Compound & Symmetry & Theory & Result \\
\hline
HfTaCAs & P-6m2 & r²SCAN & hafnium 5d occupation number per atom 3.0; tantalum 5d occupation number per atom 3.9; centroid of the occupied Ta 5d PDOS (E_F = 0) -3.68 eV; carbon 2p occupation number per atom 3.3; centroid of the occupied C 2p PDOS (E_F = 0) -4.32 eV; arsenic 4s occupation number per atom 1.5 \\
EuIrGe3 & I4mm & r²SCAN & germanium 4s occupation number per atom 1.4; centroid of the occupied Ge 4s PDOS (E_F = 0) -8.66 eV; germanium 4p occupation number per atom 2.6; centroid of the occupied Ge 4p PDOS (E_F = 0) -3.56 eV \\
Ag2AuZn5 & I4/mmm & r²SCAN & silver 4d occupation number per atom 9.9; centroid of the occupied Ag 4d PDOS (E_F = 0) -5.50 eV; gold 5d occupation number per atom 9.8; centroid of the occupied Au 5d PDOS (E_F = 0) -5.52 eV; zinc 3d occupation number per atom 10; centroid of the occupied Zn 3d PDOS (E_F = 0) -7.97 eV \\
NiGe4 & I4/mmm & r²SCAN & nickel 3d occupation number per atom 8.9; centroid of the occupied Ni 3d PDOS (E_F = 0) -2.82 eV; germanium 4s occupation number per atom 1.5; centroid of the occupied Ge 4s PDOS (E_F = 0) -8.73 eV; germanium 4p occupation number per atom 2.6; centroid of the occupied Ge 4p PDOS (E_F = 0) -4.27 eV \\
LiTlPbCl4 & P21/m & r2SCAN+rVV10 & chlorine 3p occupation number per atom 5.5; DOS-weighted average of E − E_VBM over occupied Cl 3p states -1.59 eV \\
LiYOTe & P4/nmm & r²SCAN & yttrium 4d occupation number per atom 1.4; DOS-weighted average of E − E_VBM over occupied Y 4d states -3.81 eV; oxygen 2p occupation number per atom 4.9; DOS-weighted average of E − E_VBM over occupied O 2p states -3.78 eV; tellurium 5s occupation number per atom 1.7; DOS-weighted average of E − E_VBM over occupied Te 5s states -10.43 eV \\
BaLaAg2 & P4/mmm & r²SCAN & silver 4d occupation number per atom 9.8; centroid of the occupied Ag 4d PDOS (E_F = 0) -5.02 eV \\
ordered Hf0.25Ti0.75In & Pmma & r²SCAN & hafnium 5d occupation number per atom 3.2; centroid of the occupied Hf 5d PDOS (E_F = 0) -2.06 eV; titanium 3d occupation number per atom 2.9; centroid of the occupied Ti 3d PDOS (E_F = 0) -1.53 eV; indium 5s occupation number per atom 1.1; centroid of the occupied In 5s PDOS (E_F = 0) -6.48 eV \\
V2SiO5 & Fddd & r2SCAN+U & vanadium 3d occupation number per atom 3.1; DOS-weighted average of E − E_VBM over occupied V 3d states -2.43 eV; silicon 3p occupation number per atom 0.9; DOS-weighted average of E − E_VBM over occupied Si 3p states -6.26 eV; oxygen 2p occupation number per atom 5.1; DOS-weighted average of E − E_VBM over occupied O 2p states -4.59 eV \\
InGa2MoO6 & C2/c & r2SCAN+U & gallium 4p occupation number per atom 0.8; DOS-weighted average of E − E_VBM over occupied Ga 4p states -4.90 eV; molybdenum 4d occupation number per atom 4.0; DOS-weighted average of E − E_VBM over occupied Mo 4d states -2.62 eV; oxygen 2p occupation number per atom 5.0; DOS-weighted average of E − E_VBM over occupied O 2p states -3.91 eV \\
Sr2PdAu3Bi4 & P-4m2 & r2SCAN+rVV10 & bismuth 6p occupation number per atom 3.7; centroid of the occupied Bi 6p PDOS (E_F = 0) -3.29 eV \\
CeSc2I6 & C2/m & r2SCAN+rVV10 & cerium 5d occupation number per atom 2.1; cerium 4f occupation number per atom 1.3; DOS-weighted average of E − E_VBM over occupied Ce 4f states -0.18 eV; scandium 3d occupation number per atom 1.8; DOS-weighted average of E − E_VBM over occupied Sc 3d states -2.55 eV; iodine 5p occupation number per atom 5.3 \\
Rb2Al2Si3O10 & Fdd2 & r²SCAN & oxygen 2p occupation number per atom 5.2; DOS-weighted average of E − E_VBM over occupied O 2p states -2.25 eV \\
C6H3N2SBr & P-1 & r2SCAN+rVV10 & sulfur 3p occupation number per atom 3.1; DOS-weighted average of E − E_VBM over occupied S 3p states -4.08 eV; bromine 4p occupation number per atom 5.0; DOS-weighted average of E − E_VBM over occupied Br 4p states -2.42 eV \\
KBaBiO4 & I4mm & r²SCAN & potassium 3p occupation number per atom 6.0; DOS-weighted average of E − E_VBM over occupied K 3p states -11.70 eV; barium 5p occupation number per atom 5.9; DOS-weighted average of E − E_VBM over occupied Ba 5p states -10.45 eV; bismuth 6s occupation number per atom 1.0; DOS-weighted average of E − E_VBM over occupied Bi 6s states -8.37 eV \\
La4AuAl & P2_1/m & r²SCAN & aluminum 3p occupation number per atom 2.0; centroid of the occupied Al 3p PDOS (E_F = 0) -1.32 eV \\